{"formula": "InZnMgSc", "sg": "Pmmm", "xc": "r2SCAN meta-GGA", "energy of formation [eV per atom]": -0.33}
{"formula": "RbKNaP", "sg": "P63mc", "xc": "r2SCAN meta-GGA", "elastic Debye temperature [K]": 223.4}
{"formula": "BaYP2O8", "sg": "C2/m", "xc": "r2SCAN and HSE06", "static permittivity": 10.0}
{"formula": "Zn2GaO2N", "sg": "Cmc21", "case": "N on O's site", "xc": "r2SCAN with HSE06 band edges", "emission width at 300 K (hole capture at charge -1) [eV]": 0.35}
{"formula": "V6Y5SrO24", "sg": "I-4m2", "xc": "r2SCAN+U", "remark": "the magnetic order is undecided", "net moment [μB per atom]": 0.03}
{"formula": "ZnTe", "sg": "F-43m", "case": "I atom occupying a Te lattice site (ITe), in the growth limit that most favours this defect", "xc": "r2SCAN+rVV10 with HSE06 band edges", "formation energy with Fermi level in mid gap [eV]": 0.74}
{"formula": "Mg4Cu5Te3O18", "sg": "C2/c", "xc": "r2SCAN+U", "nearest neighbours (Te–O) [Å]": 1.90, "nearest neighbours (Cu–O) [Å]": 1.92, "nearest neighbours (Mg–O) [Å]": 1.94}
{"formula": "CaTiO3", "sg": "R3c", "experiment": "CaTiO3 (Pnma): formation enthalpy -1660.6 kJ/mol (298 K)", "xc": "MACE-MPA-0 (machine-learned potential)", "energy of formation [eV per atom]": -3.29}
{"formula": "wolframite-type MoMgO4(001)", "sg": "P2/c", "case": "O-terminated, with O and MgMo beneath, from the bulk band edges", "xc": "HSE06 hybrid DFT", "surface ionization energy [eV]": 8.96}
{"formula": "PdZrGe", "sg": "P21/m", "xc": "r2SCAN meta-GGA", "nearest neighbours (Pd–Ge) [Å]": 2.52, "nearest neighbours (Zr–Ge) [Å]": 2.78}
{"formula": "CaSnO3", "sg": "Pnma", "case": "F on O's site, site 4c at 0.46 0.25 0.6, in the growth that favours it most", "xc": "r2SCAN with HSE06 band edges", "formation energy with Fermi level in mid gap [eV]": -0.31}
{"formula": "Cs2MnW3O12", "sg": "R-3m", "xc": "r2SCAN+U", "electron mass (in the ab plane) [m_e]": 0.94, "electron mass (along c) [m_e]": 0.33}
{"formula": "AlGa4P3As2", "sg": "R3m", "xc": "HSE06 hybrid DFT", "calculated band gap [eV]": 2.04}
{"formula": "MoB2", "sg": "P63/mmc", "xc": "r2SCAN meta-GGA", "states at the Fermi level per eV per atom of its element (Mo 4d)": 0.60, "states at the Fermi level per eV per atom of its element (B 2p)": 0.052}
{"formula": "laurionite-type PbOHBr", "case": "mobile holes (h⁺)", "xc": "r2SCAN + SOC", "Seebeck coefficient at 900 K (doping 1e+18 per cm³) [μV/K]": 770, "Seebeck coefficient at 900 K (doping 1e+19 per cm³) [μV/K]": 572, "Seebeck coefficient at 900 K (doping 1e+20 per cm³) [μV/K]": 375, "Seebeck coefficient at 900 K (doping 1e+21 per cm³) [μV/K]": 183}
{"formula": "SnIrO4", "sg": "Cmmm", "xc": "r2SCAN meta-GGA", "resistivity times mean free path along worst axis [×10⁻¹⁶ Ω m²]": 220}
{"formula": "In2Mg2Sr", "sg": "I4/mmm", "xc": "HISS", "calculated band gap [eV]": 0.00}
{"formula": "MgCaO2", "sg": "Pmmn", "xc": "Boltzmann equation in r2SCAN", "share of the lattice thermal conductivity that is tunnelling between modes at 300 K by the Boltzmann equation in r2SCAN [%]": 8.94, "ratio of the best direction's lattice thermal conductivity to the worst's at 300 K by the Boltzmann equation in r2SCAN": 1.42, "lattice thermal conductivity in its worst direction at 300 K by the Boltzmann equation in r2SCAN [W/(m K)]": 5.44, "mean width of the phonons, as a share of their frequency, at 300 K by the Boltzmann equation in r2SCAN [%]": 5.52, "mean lattice thermal conductivity in r2SCAN at 300 K [W/(m K)]": 6.28}
{"formula": "CaBa2O3", "sg": "C2/c", "xc": "r2SCAN meta-GGA", "remark": "without LO-TO splitting", "top optical phonon [cm⁻¹]": 565}
{"formula": "Cd2BO3F", "sg": "R-3c", "xc": "HSE06 hybrid DFT", "volume [Å³ per atom]": 20.7}
{"formula": "Al7Cu5Y", "sg": "Imm2", "xc": "r2SCAN meta-GGA", "field gradient Vzz (Y) [×10²¹ V/m²]": 0.24, "field gradient's asymmetry (Y)": 0.52}
{"formula": "VRh3S4", "sg": "P-43m", "xc": "r2SCAN meta-GGA", "mean on site force constant (Rh) [N/m]": 168, "mean on site force constant (V) [N/m]": 359, "mean on site force constant (S) [N/m]": 183}
{"formula": "ScZr3F15", "sg": "R-3c", "xc": "r2SCAN meta-GGA", "rms displacement along one axis at 298 K (Sc) [Å]": 0.070, "rms displacement along one axis at 298 K (Zr) [Å]": 0.061, "rms displacement along one axis at 298 K (F) [Å]": 0.106}
{"formula": "GaCuPdIr", "sg": "F-43m", "xc": "HSE06 hybrid DFT", "lowest optical phonon at the zone centre (negative if imaginary) [cm⁻¹]": 152.2}